DFT results

PBEsol run on D019 Fe₃Ga in No. 194, ε_[0001] = -2%, uniaxial finished: magnetic moment = 1.54 μB per atom
r²SCAN run on MoRuP₈ in No. 163, spin polarisation off finished: shear modulus = 124 GPa, Young's modulus = 293 GPa
r²SCAN run on CdSb₂O₆ in No. 162 finished: highest polar longitudinal frequency = 698 cm-1
r2SCAN+rVV10 and r2SCAN run on Ag3TaSe3S in R3m (remark: signs depend on the cell's orientation) finished: piezoelectric stress coefficient (e15) = 0.03 C/m², piezoelectric stress coefficient (e22) = 0.04 C/m², piezoelectric stress coefficient (e31) = 0.03 C/m², piezoelectric stress coefficient (e33) = -0.07 C/m²
HSE06 + spin-orbit coupling run on MgZn₂F₆ in No. 136, free carriers (electrons) finished: Seebeck coefficient at 600 K (doping 1e+18 per cm³) = -493 μV/K, Seebeck coefficient at 600 K (doping 1e+19 per cm³) = -297 μV/K, Seebeck coefficient at 600 K (doping 1e+20 per cm³) = -123 μV/K
r2SCAN+U run on Ca2W3O8 in Cm, at 600 K finished: lattice thermal conductivity (a) = 3.5 W/(m K), lattice thermal conductivity (b) = 5.4 W/(m K), lattice thermal conductivity (c) = 6.1 W/(m K)
r²SCAN run on FeNi₅B₆ in No. 38 finished: density of states within about 0.4 eV of the Fermi level = 0.304 states/eV per atom, spin polarisation near the Fermi level = -4.88 %, largest spin moment on one atom = 1.594 μB
r2SCAN+rVV10 run on P4/nmm BiOF(001) on Fm-3m SnTe(110) finished: work of separation = 0.33 J/m², shortest distance across = 2.76 Å, interface dipole = -0.16 eV
r²SCAN run on (001)-oriented Zr₉S₂ surface in No. 141, outermost layer 2 Zr, subsurface 4 S finished: work function = 3.52 eV
r²SCAN run on Li5NBr2 in Immm, at 300 K finished: lattice thermal conductivity within one 100 nm grain (a) = 2.4 W/(m K), lattice thermal conductivity within one 100 nm grain (b) = 1.4 W/(m K), lattice thermal conductivity within one 100 nm grain (c) = 1.3 W/(m K)
r2SCAN+rVV10 run on Mo₃SiAs₃ in No. 176 finished: density = 6.67 g/cm³, energy above competing phases = 127 meV/atom, cohesive energy = 4.80 eV/atom, states at Fermi level = 0.40 per eV per atom
r2SCAN+rVV10 run on Ag₃ZnAl₂ in No. 59 finished: density = 7.72 g/cm³, energy above competing phases = 8 meV/atom, cohesive energy = 3.15 eV/atom, states at Fermi level = 0.27 per eV per atom
r2SCAN+rVV10 run on ZnScInTe3 in Pnma finished: quadrupole coupling size (Sc) = 2.90 MHz, highest NQR line (Sc) = 0.563 MHz, field gradient Vzz (In) = 4.59 ×10²¹ V/m², field gradient's asymmetry (In) = 0.05, quadrupole coupling size (In) = 85.7 MHz, highest NQR line (In) = 14.3 MHz
PBEsol run on SrAsH in No. 160 finished: theoretical band gap = 0.44 eV
r²SCAN run on Sc2Mg3Al3 in Pm finished: wavelength (dip in reflectance) = 420 nm, reflectance (dip in reflectance) = 52 %
r²SCAN run on YAgPd₆O₈ in No. 200 finished: field gradient Vzz (Ag) = 0.00 ×10²¹ V/m², field gradient Vzz (Y) = 0.00 ×10²¹ V/m², field gradient Vzz (O) = -11.0 ×10²¹ V/m², field gradient's asymmetry (O) = 0.00, quadrupole coupling size (O) = 6.83 MHz, highest NQR line (O) = 2.05 MHz
r2SCAN+rVV10 run on ordered Sr₁.₅Ca₀.₅Sb in No. 71 finished: resistivity times mean free path along worst axis = 992 ×10⁻¹⁶ Ω m²
r²SCAN run on In5GaP5Sb in Pmm2 (remark: doubtful) finished: hole mass (harmonic mean over directions) = 0.150 m_e
r²SCAN run on Co2O(SO4) in C2/m finished: spin polarisation of a current along its best direction = 0.00 %, largest altermagnetic splitting = 0.00 eV, mean altermagnetic splitting = 0.000 eV, lead of the best altermagnetic order over the best other = -160.9 meV per magnetic atom
PET-OMAD-S (machine-learned potential) run on Pd₉AlSn₂ in No. 164 finished: bulk modulus = 164 GPa
r²SCAN run on TiTaMoGa in No. 99 finished: shear modulus = 87.8 GPa, Young's modulus = 226 GPa, Poisson ratio = 0.29, density = 10.2 g/cm³, hydrostatic bulk modulus = 178 GPa, universal anisotropy index = 0.04
r²SCAN run on 4Ha-tantalum diselenide, -3% biaxial strain parallel to (0001), zero out-of-plane strain finished: theoretical band gap = 0.00 eV; vs measured: unstrained TaSe2 (2H, P63/mmc): band gap = 0 eV (a metal, no gap)
r2SCAN+rVV10 run on C₅H₃NI₂ in No. 42 finished: hole mass (along b) = 0.48 m_e, hole mass (along a) = 1.7 m_e, hole mass (along c) = 5.8 m_e
r2SCAN+rVV10 run on InGeSe₃ in No. 162 finished: lattice thermal conductivity in its best direction at 300 K by the Boltzmann equation in r2SCAN = 4.56 W/(m K)
r2SCAN+rVV10 with HSE06 band edges run on ordered Hg₀.₂₅Cd₀.₇₅Cl₂ in No. 166, interstitial mercury (Hgᵢ) (remark: further charges may be stable) finished: unpaired electrons (charge +2) = 0.00, unpaired electrons (charge +1) = 1, unpaired electrons (charge 0) = 0.00
r²SCAN run on Pt₁₂AgSb₃ in No. 123 finished: formation energy = -0.14 eV per atom
r2SCAN+D3 run on BiMg2VO6 in Pnma finished: static dielectric constant = 12.2
r²SCAN run on Nb₅Cu₄Si₄ in No. 87 finished: nearest neighbours (Cu–Si) = 2.32 Å, nearest neighbours (Nb–Si) = 2.60 Å
PBEsol+U run on double perovskite Ba2NiMoO6 in Fm-3m (remark: without LO-TO splitting) finished: highest zone-center phonon = 783 cm⁻¹
r²SCAN run on Dy₅Mo(BO₃)₆ in No. 2 finished: density = 6.06 g/cm³
r²SCAN run on Zr₂RhZn in No. 123 finished: field gradient Vzz (Zn) = -1.37 ×10²¹ V/m², field gradient's asymmetry (Zn) = 0.00, quadrupole coupling size (Zn) = 4.04 MHz, highest NQR line (Zn) = 1.21 MHz
HSE06 run on TlCdBr₃ in No. 62 finished: electronic permittivity = 4.44, refractive index = 2.11, birefringence = 0.003, reflectance below the gap = 0.127, electronic polarisability = 18.8 Å³ per formula unit